DFT results

According to PBEsol, tetragonal lithium silicide (Li₈Si) in I4/mmm, #139 has a cell volume (18 atoms) of 306.6 Å³ and a volume per atom of 17.04 Å³.

According to PET-MAD-S 1.6 (machine-learned potential), Th2Zn in I4/mcm has a cell volume of 320.4 Å³ and a number of formula units Z of 4.

At the r2SCAN level, orthorhombic LiTaO₃ (lithium tantalate) in Pnma, #62 shows a conventional cell volume of 202.8 Å³ and a number of formula units Z of 4.

At the AM05 level, trigonal Al2 In2 N1 Sb3 in P3m1, #156 shows a unit cell volume (8 atoms) of 216.1 Å³.

According to r²SCAN+rVV10, triclinic Al1 Cl7 Se1 in P1, #1 has a cell volume of 475.6 Å³, a number of atoms in the cell of 18 and a volume per atom of 26.42 Å³.

At the revTPSS level, hexagonal intermetallic Ti₂Ga in P6₃/mmc, #194 shows a unit cell volume (6 atoms) of 94.08 Å³ and a volume per atom of 15.68 Å³.

At the BEEF-vdW level, orthorhombic intermetallic Ta₅Pt₃ in Cmmm, #65 shows a cell volume of 274.3 Å³ and a number of atoms in the cell of 16.

According to MACE-MPA-0 (machine-learned potential), orthorhombic C3 Ge3 Si2 in Fmm2, #42 has a unit cell volume (32 atoms) of 442.3 Å³.